DFT results

[r2SCAN] double perovskite BYNO: bulk modulus = 148 GPa
[r2SCAN+rVV10] PbSnTe2 (space group P4/mmm): bulk modulus = 46 GPa